Computed values

## LiScS2 [R-3m]
r²SCAN + SOC results
undoped conductivity over relaxation time (a, 900 K): 0.00017 ×10¹⁸ per Ω m s
undoped conductivity over relaxation time (c, 900 K): 0.00011 ×10¹⁸ per Ω m s

## Mg3Cu2Zn2P4 [P-3m1]
HSE06 + SOC results
undoped conductivity over relaxation time (300 K): 0.29 ×10¹⁸ per Ω m s
undoped conductivity over relaxation time (600 K): 2.5 ×10¹⁸ per Ω m s
undoped conductivity over relaxation time (900 K): 6.1 ×10¹⁸ per Ω m s

## SiP [R-3m]
r²SCAN + SOC results
remark: The undoped crystal's own electrons and holes change the coefficient by 10 μV/K or more up to 10¹⁸ per cm³ at 600 K and up to 10¹⁹ at 900 K, and the second set's often at heavier doping and lower temperature too. Those values hang on the gap, and on giving electrons and holes the same relaxation time. r2SCAN usually makes a gap too narrow. HSE06 gives these bands a gap of 1.09 eV
undoped conductivity over relaxation time (a, 600 K): 0.0079 ×10¹⁸ per Ω m s
undoped conductivity over relaxation time (a, 900 K): 0.16 ×10¹⁸ per Ω m s
undoped conductivity over relaxation time (c, 600 K): 0.017 ×10¹⁸ per Ω m s
undoped conductivity over relaxation time (c, 900 K): 0.29 ×10¹⁸ per Ω m s

## Ge2TeSe [Pm, #6]
HSE06 + SOC results
undoped conductivity over relaxation time (best conducting, 300 K): 0.096 ×10¹⁸ per Ω m s
undoped conductivity over relaxation time (best conducting, 600 K): 0.88 ×10¹⁸ per Ω m s
undoped conductivity over relaxation time (best conducting, 900 K): 3.1 ×10¹⁸ per Ω m s
undoped conductivity over relaxation time (second, 300 K): 0.077 ×10¹⁸ per Ω m s
undoped conductivity over relaxation time (second, 600 K): 0.75 ×10¹⁸ per Ω m s
undoped conductivity over relaxation time (second, 900 K): 2.3 ×10¹⁸ per Ω m s

## In2GeSe4 [C2/m]
HSE06 + SOC results
undoped conductivity over relaxation time (best conducting, 300 K): 0.00010 ×10¹⁸ per Ω m s
undoped conductivity over relaxation time (best conducting, 600 K): 0.063 ×10¹⁸ per Ω m s
undoped conductivity over relaxation time (best conducting, 900 K): 0.68 ×10¹⁸ per Ω m s
undoped conductivity over relaxation time (second, 300 K): 7e-05 ×10¹⁸ per Ω m s
undoped conductivity over relaxation time (second, 600 K): 0.051 ×10¹⁸ per Ω m s
undoped conductivity over relaxation time (second, 900 K): 0.59 ×10¹⁸ per Ω m s

## zirconium sulfide ZrS2 [R-3m, #166]
HSE06 + SOC results
undoped conductivity over relaxation time (a, 900 K): 0.00076 ×10¹⁸ per Ω m s
undoped conductivity over relaxation time (c, 900 K): 0.00068 ×10¹⁸ per Ω m s

## copper magnesium tin sulfide Cu2MgSn3S8 [R-3m, #166]
r²SCAN + SOC results
remark: The undoped crystal's own electrons and holes change the coefficient by 10 μV/K or more up to 10¹⁸ per cm³ at 600 K and up to 10¹⁹ at 900 K, and the second set's often at heavier doping and lower temperature too. Those values, of which some even have their sign reversed, hang on the gap, and on giving electrons and holes the same relaxation time. r2SCAN usually makes a gap too narrow. HSE06 gives these bands a gap of 1.40 eV
undoped conductivity over relaxation time (600 K): 0.0072 ×10¹⁸ per Ω m s
undoped conductivity over relaxation time (900 K): 0.17 ×10¹⁸ per Ω m s

## mercury beryllium selenide HgBeSe2 [I-42d, #122]
HSE06 + SOC results
undoped conductivity over relaxation time (a, 900 K): 8.3e-05 ×10¹⁸ per Ω m s
undoped conductivity over relaxation time (c, 900 K): 6.7e-05 ×10¹⁸ per Ω m s

## Zr2N2S [P-3m1, #164]
HSE06 + SOC results
undoped conductivity over relaxation time (900 K): 0.00073 ×10¹⁸ per Ω m s

## B2AsP [I-42d]
HSE06 + SOC results
undoped conductivity over relaxation time (a, 900 K): 0.00014 ×10¹⁸ per Ω m s
undoped conductivity over relaxation time (c, 900 K): 0.00011 ×10¹⁸ per Ω m s

## layered monoclinic GeSe2
r²SCAN + SOC results
undoped conductivity over relaxation time (900 K): 7.5e-05 ×10¹⁸ per Ω m s

## intermetallic K2CdPb [Cmcm, #63]
HSE06 + SOC results
undoped conductivity over relaxation time (a, 300 K): 0.0029 ×10¹⁸ per Ω m s
undoped conductivity over relaxation time (a, 600 K): 0.23 ×10¹⁸ per Ω m s
undoped conductivity over relaxation time (a, 900 K): 1.1 ×10¹⁸ per Ω m s
undoped conductivity over relaxation time (b, 300 K): 0.0030 ×10¹⁸ per Ω m s
undoped conductivity over relaxation time (b, 600 K): 0.21 ×10¹⁸ per Ω m s
undoped conductivity over relaxation time (b, 900 K): 0.96 ×10¹⁸ per Ω m s

## silver mercury indium sulfide AgHg2InS4 [Cm, #8]
HSE06 + SOC results
undoped conductivity over relaxation time (600 K): 0.0055 ×10¹⁸ per Ω m s
undoped conductivity over relaxation time (900 K): 0.092 ×10¹⁸ per Ω m s

## Cu2CdGeTe3Se [Cm, #8]
r²SCAN + SOC results
remark: The undoped crystal's own electrons and holes change the coefficient by 10 μV/K or more up to 10¹⁹ per cm³ at 300 K, up to 10²⁰ at 600 K and up to 10²⁰ at 900 K, and the second set's often at heavier doping and lower temperature too. Those values, of which some even have their sign reversed, hang on the gap, and on giving electrons and holes the same relaxation time. r2SCAN usually makes a gap too narrow. HSE06 gives these bands a gap of 0.52 eV
undoped conductivity over relaxation time (best conducting, 300 K): 0.57 ×10¹⁸ per Ω m s
undoped conductivity over relaxation time (best conducting, 600 K): 2.0 ×10¹⁸ per Ω m s
undoped conductivity over relaxation time (best conducting, 900 K): 4.3 ×10¹⁸ per Ω m s
undoped conductivity over relaxation time (second, 300 K): 0.40 ×10¹⁸ per Ω m s
undoped conductivity over relaxation time (second, 600 K): 1.6 ×10¹⁸ per Ω m s
undoped conductivity over relaxation time (second, 900 K): 3.4 ×10¹⁸ per Ω m s

## YSe2 [P21/c]
r²SCAN + SOC results
remark: The undoped crystal's own electrons and holes change the coefficient by 10 μV/K or more up to 10¹⁹ per cm³ at 600 K and up to 10¹⁹ at 900 K, and the second set's often at heavier doping and lower temperature too. Those values hang on the gap, and on giving electrons and holes the same relaxation time. r2SCAN usually makes a gap too narrow. HSE06 gives these bands a gap of 0.54 eV
undoped conductivity over relaxation time (300 K): 0.024 ×10¹⁸ per Ω m s
undoped conductivity over relaxation time (600 K): 0.80 ×10¹⁸ per Ω m s
undoped conductivity over relaxation time (900 K): 3.0 ×10¹⁸ per Ω m s

## copper magnesium titanium selenide Cu2MgTiSe4 [I-42m, #121]
HSE06 + SOC results
undoped conductivity over relaxation time (900 K): 0.00028 ×10¹⁸ per Ω m s

## ScAl2CON [R-3m]
HSE06 + SOC results
undoped conductivity over relaxation time (a, 600 K): 0.00052 ×10¹⁸ per Ω m s
undoped conductivity over relaxation time (a, 900 K): 0.027 ×10¹⁸ per Ω m s

## BiPtSbO6 [P-31c]
r²SCAN + SOC results
undoped conductivity over relaxation time (a, 900 K): 0.00051 ×10¹⁸ per Ω m s
undoped conductivity over relaxation time (c, 900 K): 0.00083 ×10¹⁸ per Ω m s

## marcasite-type RuP2
HSE06 + SOC results
undoped conductivity over relaxation time (a, 600 K): 0.00040 ×10¹⁸ per Ω m s
undoped conductivity over relaxation time (a, 900 K): 0.022 ×10¹⁸ per Ω m s
undoped conductivity over relaxation time (b, 600 K): 0.00037 ×10¹⁸ per Ω m s
undoped conductivity over relaxation time (b, 900 K): 0.021 ×10¹⁸ per Ω m s
undoped conductivity over relaxation time (c, 600 K): 0.00036 ×10¹⁸ per Ω m s
undoped conductivity over relaxation time (c, 900 K): 0.020 ×10¹⁸ per Ω m s

## strontium phosphide SrP3 [C2/m, #12]
r²SCAN + SOC results
remark: The undoped crystal's own electrons and holes change the coefficient by 10 μV/K or more up to 10¹⁹ per cm³ at 300 K, up to 10²⁰ at 600 K and up to 10²⁰ at 900 K, and the second set's often at heavier doping and lower temperature too. Those values hang on the gap, and on giving electrons and holes the same relaxation time. r2SCAN can close a real gap. HSE06 gives these bands a gap of 0.31 eV
undoped conductivity over relaxation time (third, 300 K): 0.34 ×10¹⁸ per Ω m s
undoped conductivity over relaxation time (third, 600 K): 1.2 ×10¹⁸ per Ω m s
undoped conductivity over relaxation time (third, 900 K): 2.7 ×10¹⁸ per Ω m s

## MgSnAsP [Cc]
r²SCAN + SOC results
undoped conductivity over relaxation time (best conducting, 900 K): 0.0011 ×10¹⁸ per Ω m s
undoped conductivity over relaxation time (second, 900 K): 0.00096 ×10¹⁸ per Ω m s
undoped conductivity over relaxation time (third, 900 K): 0.00086 ×10¹⁸ per Ω m s

## Ag2GeS3 [Cmc21]
HSE06 + SOC results
undoped conductivity over relaxation time (a, 900 K): 0.00022 ×10¹⁸ per Ω m s
undoped conductivity over relaxation time (b, 900 K): 0.00022 ×10¹⁸ per Ω m s
undoped conductivity over relaxation time (c, 900 K): 0.00033 ×10¹⁸ per Ω m s

## iridium silicide Ir4Si5 [P21/m, #11]
HSE06 + SOC results
undoped conductivity over relaxation time (300 K): 280 ×10¹⁸ per Ω m s
undoped conductivity over relaxation time (600 K): 280 ×10¹⁸ per Ω m s
undoped conductivity over relaxation time (900 K): 280 ×10¹⁸ per Ω m s

## Bi3SbSe6 [P21/m, #11]
r²SCAN + SOC results
remark: The undoped crystal's own electrons and holes change the coefficient by 10 μV/K or more up to 10¹⁸ per cm³ at 600 K and up to 10¹⁹ at 900 K, and the second set's often at heavier doping and lower temperature too. Those values, of which some even have their sign reversed, hang on the gap, and on giving electrons and holes the same relaxation time. r2SCAN usually makes a gap too narrow. HSE06 gives these bands a gap of 0.86 eV
undoped conductivity over relaxation time (600 K): 0.015 ×10¹⁸ per Ω m s
undoped conductivity over relaxation time (900 K): 0.19 ×10¹⁸ per Ω m s

## Mo2Se3S [P3m1]
HSE06 + SOC results
undoped conductivity over relaxation time (a, 600 K): 8.4e-05 ×10¹⁸ per Ω m s
undoped conductivity over relaxation time (a, 900 K): 0.0072 ×10¹⁸ per Ω m s
undoped conductivity over relaxation time (c, 600 K): 1.6e-05 ×10¹⁸ per Ω m s
undoped conductivity over relaxation time (c, 900 K): 0.0015 ×10¹⁸ per Ω m s

## BaGe2P2 [P42mc, #105]
r²SCAN + SOC results
remark: The undoped crystal's own electrons and holes change the coefficient by 10 μV/K or more up to 10¹⁸ per cm³ at 900 K, and the second set's often at heavier doping and lower temperature too. Those values hang on the gap, and on giving electrons and holes the same relaxation time. r2SCAN usually makes a gap too narrow. HSE06 gives these bands a gap of 1.25 eV
undoped conductivity over relaxation time (a, 600 K): 0.0011 ×10¹⁸ per Ω m s
undoped conductivity over relaxation time (a, 900 K): 0.035 ×10¹⁸ per Ω m s
undoped conductivity over relaxation time (c, 600 K): 0.00080 ×10¹⁸ per Ω m s
undoped conductivity over relaxation time (c, 900 K): 0.023 ×10¹⁸ per Ω m s

## thorium telluride ThTe3 [P21/m, #11]
r²SCAN + SOC results
remark: The undoped crystal's own electrons and holes change the coefficient by 10 μV/K or more up to 10¹⁹ per cm³ at 600 K and up to 10²⁰ at 900 K, and the second set's often at heavier doping and lower temperature too. Those values, of which some even have their sign reversed, hang on the gap, and on giving electrons and holes the same relaxation time. r2SCAN usually makes a gap too narrow
undoped conductivity over relaxation time (300 K): 0.00021 ×10¹⁸ per Ω m s
undoped conductivity over relaxation time (600 K): 0.096 ×10¹⁸ per Ω m s
undoped conductivity over relaxation time (900 K): 0.99 ×10¹⁸ per Ω m s

## yttrium indium titanium sulfide Y3In3TiS8 [R-3m, #166]
r²SCAN + SOC results
remark: The undoped crystal's own electrons and holes change the coefficient by 10 μV/K or more up to 10¹⁹ per cm³ at 300 K, up to 10¹⁹ at 600 K and up to 10²⁰ at 900 K, and the second set's often at heavier doping and lower temperature too. Those values hang on the gap, and on giving electrons and holes the same relaxation time. r2SCAN usually makes a gap too narrow. HSE06 gives these bands a gap of 0.30 eV
undoped conductivity over relaxation time (a, 300 K): 0.85 ×10¹⁸ per Ω m s
undoped conductivity over relaxation time (a, 600 K): 2.3 ×10¹⁸ per Ω m s
undoped conductivity over relaxation time (a, 900 K): 4.1 ×10¹⁸ per Ω m s
undoped conductivity over relaxation time (c, 300 K): 2.1 ×10¹⁸ per Ω m s
undoped conductivity over relaxation time (c, 600 K): 5.4 ×10¹⁸ per Ω m s
undoped conductivity over relaxation time (c, 900 K): 10 ×10¹⁸ per Ω m s

## intermetallic Ba2MgBi2 [Cmc21, #36]
HSE06 + SOC results
undoped conductivity over relaxation time (c, 300 K): 8.4e-05 ×10¹⁸ per Ω m s
undoped conductivity over relaxation time (c, 600 K): 0.023 ×10¹⁸ per Ω m s
undoped conductivity over relaxation time (c, 900 K): 0.20 ×10¹⁸ per Ω m s

## intermetallic Ba3Sn2 [P43212, #96]
HSE06 + SOC results
undoped conductivity over relaxation time (a, 600 K): 0.011 ×10¹⁸ per Ω m s
undoped conductivity over relaxation time (a, 900 K): 0.15 ×10¹⁸ per Ω m s

## Al5Sb3Te3 [Pmm2, #25]
HSE06 + SOC results
undoped conductivity over relaxation time (a, 900 K): 0.0021 ×10¹⁸ per Ω m s
undoped conductivity over relaxation time (b, 900 K): 0.00055 ×10¹⁸ per Ω m s
undoped conductivity over relaxation time (c, 900 K): 0.00080 ×10¹⁸ per Ω m s

## thallium samarium selenide TlSmSe2 [R-3m, #166]
r²SCAN + SOC results
undoped conductivity over relaxation time (900 K): 0.0022 ×10¹⁸ per Ω m s